Computed values

| compound | symmetry | theory | result |
|---|---|---|---|
| Be2C2Nb | P-3m1 | DFT (PBEsol) | cell volume V (Z = 1) 42.40 Å³ |
| N2SrTi | P-6m2 | DFT (PBE) | cell volume V (Z = 1) 63.94 Å³ |
| AsAuSr | P-6m2 | DFT-LDA | cell volume V (9 atoms) 210.0 Å³ |
| KNS3 | R3m | HISS | cell volume V (hexagonal axes, Z = 3) 390.3 Å³; volume per atom 26.02 Å³ |
| GaO3Sc | C2/m | HSE06 hybrid DFT | cell volume V (Z = 4) 235.8 Å³ |
| zinc-blende InP | F-43m | vdW-DF-cx | cell volume V (8 atoms) 209.5 Å³ |
| palladium diphosphide (PdP2) | C2/c | r2SCAN meta-GGA | cell volume V 202.6 Å³; number of formula units Z 4 |
| Fe5Hg | Cmmm | MACE-MPA-0 (machine-learned potential) | cell volume V (12 atoms) 160.6 Å³ |